Computed values

Calculations on TaCdN2 in I4_1/amd with GGA-PBEsol yield a unit cell volume (Z = 4) of 187.0 Å³.
Calculations on Rh2CoTe2Se2 in Imma with r²SCAN yield a unit cell volume (28 atoms) of 572.5 Å³.
With r²SCAN, we obtain for CdLi5 in P-62m a unit-cell volume (6 atoms) of 113.9 Å³.
Calculations on Si4GeC3 in P3m1 with GFN1-xTB (tight binding) yield a unit cell volume of 115.0 Å³ and a number of atoms in the cell of 8.
With r2SCAN+D3(BJ), we obtain for Sr2TeI2 in R-3m a volume of the unit cell (hexagonal axes) of 632.3 Å³ and a number of formula units Z of 3.
With r2SCAN+rVV10, we obtain for copper dioxide in R-3m a volume of the unit cell (hexagonal axes, 9 atoms) of 86.76 Å³.
Calculations on RaGeO3 in P6_3/mmc with HSEsol yield a cell volume V (Z = 2) of 143.5 Å³.
With r²SCAN, we obtain for CuPdSr in Imma a cell volume V (12 atoms) of 232.7 Å³.
Calculations on Cu2CdSiS4 in Pmn21 with B3LYP yield a volume of the unit cell (Z = 2) of 327.0 Å³.
With r²SCAN, we obtain for InNi4Si in Pmc2_1 a unit cell volume of 146.3 Å³, a number of atoms in the cell of 12 and a volume per atom of 12.19 Å³.
Calculations on CdZn4S5 in I-4m2 with SevenNet-0 (machine-learned potential) yield a conventional cell volume of 427.0 Å³, a number of formula units Z of 2 and a volume per atom of 21.35 Å³.
Calculations on Li2NaKSe2 in P4mm with HSE yield a unit cell volume of 134.7 Å³, a number of formula units Z of 1 and a volume per atom of 22.44 Å³.
With GGA-PBEsol, we obtain for Ru2CaAs2 in I4/mmm a unit cell volume (10 atoms) of 177.2 Å³.
With r²SCAN, we obtain for Pb3La5C in P6_3/mcm a unit-cell volume of 561.1 Å³ and a number of atoms in the cell of 18.
With r2SCAN+rVV10, we obtain for β-elemental tin a conventional cell volume (4 atoms) of 108.5 Å³.
Calculations on Ag3Pt in Pm-3m with rMS-RPBEl yield a cell volume of 65.98 Å³, a number of atoms in the cell of 4 and a volume per atom of 16.50 Å³.
With r²SCAN, we obtain for Hf3GeCN in P-3m1 a unit cell volume of 171.7 Å³ and a number of formula units Z of 2.
Calculations on B2AsSb in P3m1 with SevenNet-0 (machine-learned potential) yield a volume of the conventional unit cell of 64.76 Å³ and a number of atoms in the cell of 4.
Calculations on trilithium antimonide in Fm-3m with PET-MAD-S 1.6+D3(BJ) (machine-learned potential) yield a unit cell volume of 267.2 Å³ and a number of formula units Z of 4.
Calculations on CoK2I4 in P2_1/m with GGA-PBEsol yield a cell volume V of 546.3 Å³, a number of formula units Z of 2 and a volume per atom of 39.02 Å³.
With GGA-PBEsol, we obtain for B1 zinc(II) oxide a conventional cell volume of 78.08 Å³ and a number of formula units Z of 4.
With DFT-LDA, we obtain for BaZn3In in I4mm a volume of the unit cell of 220.1 Å³, a number of atoms in the cell of 10 and a volume per atom of 22.01 Å³.
Calculations on SrCaIrAuIn4 in P1 with r²SCAN yield a volume of the unit cell of 383.2 Å³, a number of formula units Z of 2 and a volume per atom of 23.95 Å³.
With r²SCAN, we obtain for PbPtCa in Pnma a volume of the unit cell of 283.1 Å³ and a number of formula units Z of 4.
Calculations on Lu2F3Cl3 in P-6m2 with PET-MAD-S 1.6 (machine-learned potential) yield a unit cell volume of 129.6 Å³ and a number of formula units Z of 1.
Calculations on SiNF7 in R3m with r2SCAN+rVV10 yield a cell volume V (hexagonal axes, Z = 3) of 428.5 Å³ and a volume per atom of 15.87 Å³.
With GGA-PBEsol, we obtain for NbWCo4 in F-43m a unit-cell volume (24 atoms) of 286.5 Å³.
Calculations on TaTi2P6TeO24 in R3 with r2SCANh yield a unit cell volume (hexagonal axes, 204 atoms) of 2766 Å³ and a volume per atom of 13.56 Å³.
With MACE-MPA-0+D3(BJ) (machine-learned potential), we obtain for SnZnAg2S3Te in Cm a unit-cell volume (16 atoms) of 388.5 Å³ and a volume per atom of 24.28 Å³.
With r²SCAN, we obtain for Pt7HfCa2As3 in I-4m2 a volume of the unit cell of 479.2 Å³, a number of atoms in the cell of 26 and a volume per atom of 18.43 Å³.
With PBE+D2, we obtain for Si2GeC in P-4m2 a conventional cell volume (Z = 1) of 59.66 Å³ and a volume per atom of 14.92 Å³.
With HSE, we obtain for Mg3Ca5Si4 in P-43m a unit cell volume of 322.1 Å³, a number of atoms in the cell of 12 and a volume per atom of 26.84 Å³.